DFT results

crystal & symmetry & functional & result \\
\hline
trigonal As1 Br1 Zn2 & P3m1 & PET-MAD-S 1.6 (machine-learned potential) & unit cell volume (4 atoms) 102.7 Å³ \\
inverse spinel magnesium indium sulfide & #74 & DFT-PBE & unit cell volume (28 atoms) 638.7 Å³ \\
trigonal In$_{4}$Al$_{2}$Sb$_{3}$As$_{3}$ & #156 & DFT (LDA) & unit cell volume (12 atoms) 343.1 Å³ \\
orthorhombic lutetium(III) sulfide & #70 & DFT-r2SCAN & unit cell volume 1929 Å³; number of formula units Z 16; volume per atom 24.11 Å³ \\
hexagonal Hf$_{2}$N$_{2}$Se & #194 & PET-OMat-S (machine-learned potential) & unit cell volume 150.5 Å³; number of formula units Z 2 \\
cubic BaSr & #227 & DFT (LDA) & unit cell volume 809.8 Å³; number of atoms in the cell 16 \\
orthorhombic In$_{3}$AsSb$_{2}$ & #44 & DFT-PBEsol & unit cell volume 388.9 Å³; number of formula units Z 2; volume per atom 32.41 Å³ \\
orthorhombic HfTi$_{2}$V$_{2}$N$_{5}$ & #71 & GFN1-xTB (tight binding) & unit cell volume (20 atoms) 172.2 Å³ \\